Simulation summary

alpha-Sn2P2O7, free carriers (electrons); HSE06 + spin-orbit coupling; thermopower at 300 K for a doping level of 1e+18 cm⁻³: -534 μV K⁻¹; thermopower at 300 K for a doping level of 1e+19 cm⁻³: -337 μV K⁻¹; thermopower at 300 K for a doping level of 1e+20 cm⁻³: -157 μV K⁻¹; thermopower at 300 K for a doping level of 1e+21 cm⁻³: -50 μV K⁻¹
Y4C5 in No. 55, dilute solid solution of silicon; r²SCAN; solution energy of Si on the C site: 0.07 eV; C-site substitutional solution enthalpy of Si at solute saturation: 1.65 eV; change in supercell volume on replacing one carbon atom with silicon: 11.9 Å³
Ca3AlP3 in Cmce, at 600 K; r²SCAN; frequency at which the normalised accumulated lattice thermal conductivity reaches 50%: 52 cm^-1; frequency at which the normalised accumulated lattice thermal conductivity reaches 90%: 152 cm^-1
F-43m GaAs(100) on Pnma YCuS2(100); r²SCAN+rVV10; separation work: 0.638 J/m^2; shortest distance across the interface: 2.48 Å; interface dipole: 0.216 eV
NiTi2 in No. 140, neutral Ni-on-Ti antisite, Ni-rich limit, 24-atom supercell; r²SCAN+rVV10; formation enthalpy: -0.63 eV
SrGe in Pnma; r²SCAN; R(450 nm): 40 %; R(550 nm): 47 %; R(633 nm): 42 %; R(650 nm): 41 %
Al4InSb5 in No. 44, (100) surface; r²SCAN+rVV10; surface energy: 0.71 J/m^2
La6C2NSe3 in C2/m; r²SCAN; N_5d(EF) of La in states/(eV·La atom): 0.37; N_4f(EF) of La in states/(eV·La atom): 0.033; N_2p(EF) of C in states/(eV·C atom): 0.062; N_2p(EF) of N in states/(eV·N atom): 0.026; N_4p(EF) of Se in states/(eV·Se atom): 0.039
β-Be3N2, (10-11) surface, top layer half a plane of N, then 2 Be, from the bulk band edges; HSE; surface ionization energy: 5.65 eV
GaMn2BiS6 in No. 11; r²SCAN; mean energy of the filled gallium 4s states measured from the Fermi level: -8.45 eV; 4p orbital population per Ga atom (occupied states): 1.7; 3p orbital population per S atom (occupied states): 4.7; mean energy of the filled sulfur 3p states measured from the Fermi level: -3.34 eV
AuScSb2 in No. 8; r²SCAN; N_3d(EF) of Sc in states/(eV·Sc atom): 0.40; N_5d(EF) of Au in states/(eV·Au atom): 0.094; N_5s(EF) of Sb in states/(eV·Sb atom): 0.014; N_5p(EF) of Sb in states/(eV·Sb atom): 0.35
La3ONS2 in No. 12, S vacancy, Wyckoff site 4i, x = 0.37, y = 0, z = 0.52; r²SCAN with HSE06 band edges (remark: further charges may be stable); photoluminescence linewidth at 300 K for recombination of a valence-band hole with the defect in charge state +1: 0.41 eV